DFT results

tetragonal AuTiHf in P4/nmm, No. 129
functional: DFT-r2SCAN
mean Bader charge (Hf): 0.78 e
mean Bader charge (Ti): 0.42 e
mean Bader charge (Au): -1.20 e

NaSr2OsO6 in P21/c
functional: DFT-r2SCAN
mean Bader charge (Na): 0.87 e
mean Bader charge (Sr): 1.65 e
mean Bader charge (Os): 2.75 e
mean Bader charge (O): -1.15 e

orthorhombic U₂Co₃O₈ in Pnnm, No. 58
functional: r²SCAN+U
mean Bader charge (Co): 1.41 e
mean Bader charge (U): 2.85 e
mean Bader charge (O): -1.24 e

rhombohedral Ta₃CrMg₃N₈ in R-3m, No. 166
functional: DFT-r2SCAN
mean Bader charge (Mg): 1.73 e
mean Bader charge (Cr): 1.58 e
mean Bader charge (Ta): 2.58 e
mean Bader charge (N): -1.82 e

monoclinic Np₄Sc₄O₁₁ in Pm, No. 6
functional: r²SCAN+U
mean Bader charge (Sc): 1.94 e
mean Bader charge (Np): 1.99 e
mean Bader charge (O): -1.40 e

tetragonal Ga₂FeTi₂ in I4₁/amd, No. 141
functional: DFT-r2SCAN
mean Bader charge (Ti): 1.23 e
mean Bader charge (Fe): -1.02 e
mean Bader charge (Ga): -0.72 e

trigonal Ru₂KRb₃O₈ in P-3m1, No. 164
functional: DFT-r2SCAN
mean Bader charge (Rb): 0.88 e
mean Bader charge (K): 0.87 e
mean Bader charge (Ru): 2.07 e
mean Bader charge (O): -0.96 e

zabuyelite (lithium carbonate)
functional: DFT-r2SCAN
mean Bader charge (Li): 0.90 e
mean Bader charge (C): 2.37 e
mean Bader charge (O): -1.39 e

Gd2Si2O7 in Pnma
functional: DFT-r2SCAN
mean Bader charge (Gd): 2.27 e
mean Bader charge (Si): 3.31 e
mean Bader charge (O): -1.59 e

trigonal ordered Hf₀.₂₅Ti₀.₇₅Zn₂ in P3m1, No. 156
functional: DFT-r2SCAN
mean Bader charge (Hf): 1.19 e
mean Bader charge (Ti): 1.08 e
mean Bader charge (Zn): -0.55 e

rhombohedral RhAg₆Br₁₂ in R-3, No. 148
functional: r²SCAN+rVV10
mean Bader charge (Ag): 0.60 e
mean Bader charge (Rh): 0.74 e
mean Bader charge (Br): -0.36 e

BiCd3GaO6 in R3m
functional: DFT-r2SCAN
mean Bader charge (Bi): 1.93 e
mean Bader charge (Cd): 1.25 e
mean Bader charge (Ga): 1.91 e
mean Bader charge (O): -1.26 e

monoclinic InAu₄Ag₅ in C2/m, No. 12
functional: DFT-r2SCAN
mean Bader charge (Ag): 0.13 e
mean Bader charge (Au): -0.35 e
mean Bader charge (In): 0.75 e

orthorhombic PtY₂ in Pnma, No. 62
functional: DFT-r2SCAN
mean Bader charge (Y): 1.50 e
mean Bader charge (Pt): -2.99 e

Pd14AgGe in Amm2
functional: DFT-r2SCAN
mean Bader charge (Pd): -0.04 e
mean Bader charge (Ag): 0.14 e
mean Bader charge (Ge): 0.47 e

monoclinic selenium (Se) in C2/m, No. 12
functional: r²SCAN+rVV10
mean Bader charge (Se): 0.00 e

monoclinic NH₄SbF₆ in C2/c, No. 15
functional: r²SCAN+rVV10
mean Bader charge (N): -1.13 e
mean Bader charge (H): 0.51 e
mean Bader charge (Sb): 3.39 e
mean Bader charge (F): -0.72 e

Ti8C5 in R-3m
functional: DFT-r2SCAN
mean Bader charge (Ti): 1.29 e
mean Bader charge (C): -2.06 e

triclinic C₇H₂₀ClO₂PSi₂ in P-1, No. 2
functional: r²SCAN+rVV10
mean Bader charge (H): 0.06 e
mean Bader charge (Si): 2.91 e
mean Bader charge (C): -0.98 e
mean Bader charge (P): 3.40 e
mean Bader charge (O): -1.49 e
mean Bader charge (Cl): -0.65 e

triclinic Ba₃Ni₆V₂O₂₄As₄ in P1, No. 1
functional: r²SCAN+U
mean Bader charge (Ba): 1.69 e
mean Bader charge (Ni): 1.39 e
mean Bader charge (V): 2.25 e
mean Bader charge (As): 2.77 e
mean Bader charge (O): -1.21 e

hexagonal Ta₃RuS₆ in P6₃22, No. 182
functional: DFT-r2SCAN
mean Bader charge (Ru): 0.65 e
mean Bader charge (Ta): 1.68 e
mean Bader charge (S): -0.95 e

YMgSb in I4/mmm
functional: r²SCAN+rVV10
mean Bader charge (Y): 1.49 e
mean Bader charge (Mg): 1.03 e
mean Bader charge (Sb): -2.52 e

monoclinic C₁₈H₁₂N₂O₂Pt in P2₁/c, No. 14
functional: r²SCAN+rVV10
mean Bader charge (N): -1.28 e
mean Bader charge (H): 0.07 e
mean Bader charge (Pt): 0.91 e
mean Bader charge (C): 0.17 e
mean Bader charge (O): -1.12 e

W3Mn20C6 in R-3m
functional: DFT-r2SCAN
mean Bader charge (W): 0.09 e
mean Bader charge (Mn): 0.42 e
mean Bader charge (C): -1.45 e